DFT results

NdSb3Te6 (space group P21/m)
functional: HSE06+D3
energy of formation: -0.51 eV per atom

α-Mn3O4
functional: revPBE+D3
remark: D3 may have made this false
energy of formation: -1.62 eV per atom
experiment: formation enthalpy -1387 kJ/mol (hausmannite, 298 K)